Simulation summary

Crystal, Symmetry, Functional, Remark, Result
W4S9, R3m, r2SCAN+D4, -, net magnetisation 0.00 μB per formula unit
Sb4Te2Se, "R-3m, rhombohedral", r2SCAN+D4, -, magnetic moment per formula unit 0.00 μB
CrPdAg2, "P4/mmm, tetragonal", optB86b-vdW, another spin order may be lower, magnetic moment 4.30 μB per formula unit
Bi11SnF36, "C2, monoclinic", r2SCAN0, the magnetic order is undecided, magnetic moment 1.00 μB per formula unit
Rb2CaMn2Te4, "C2/m, monoclinic", r2SCAN meta-GGA, -, net moment 0.00 μB/formula unit
MnNbSb2, "P-3m1, trigonal", DFT (PBE), -, magnetic moment 3.55 μB per formula unit
MgSnN2, "Pmc2_1, orthorhombic", r2SCAN+rVV10, -, magnetic moment per formula unit 0.00 μB
Y6GaSi2, P-62m, r2SCAN meta-GGA, -, net moment 5.00 μB/formula unit